DFT results

Be4CdSe5 (space group P3m1)
functional: SevenNet-0 (machine-learned potential)
remark: without LO-TO splitting
highest Γ-point phonon frequency: 512 cm^-1

rubidium mercury protactinium chloride RbHgPaCl<sub>6</sub> (space group P-31c, #163)
functional: r2SCAN+rVV10
mean Rb Bader volume: 30.5 Å3
mean Hg Bader volume: 42.6 Å3
mean Pa Bader volume: 17.6 Å3
mean Cl Bader volume: 34.3 Å3

zinc manganese gallium sulfide ZnMnGa<sub>4</sub>S<sub>8</sub> (space group P-4, #81)
functional: r²SCAN
remark: without LO-TO splitting
highest Γ-point phonon frequency: 381 cm^-1

Mg2SnGeO6 (space group C2/m)
functional: SCAN+rVV10
conduction-band effective mass: 0.29 mₑ

intermetallic Ba<sub>2</sub>RhIr (space group R3m, #160)
functional: r2SCAN+rVV10
imaginary part of the dielectric constant due to interband transitions at 3 eV: 13
imaginary part of the dielectric constant due to interband transitions at 5 eV: 4.2

yttrium hafnium sulfide Y<sub>2</sub>HfS<sub>5</sub> (space group Pnma, #62)
functional: r²SCAN
VBM shift per unit temperature at 300 K excluding lattice expansion: 0.21 meV/K
zero-point renormalization of the valence band maximum at fixed lattice parameters: 60 meV
electron–phonon renormalisation of the valence band maximum at 300 K with fixed lattice parameters: 98 meV

intermetallic TiMo<sub>5</sub> (space group Cmmm, #65)
functional: r²SCAN
Θ<sub>D</sub> (elastic): 455.4 K

AcCuOTe (space group P4/nmm), -1% biaxial strain in the (001) plane
functional: TM
strain energy: 1.823 meV per atom
average in-plane stress (tensile positive): -1.295 GPa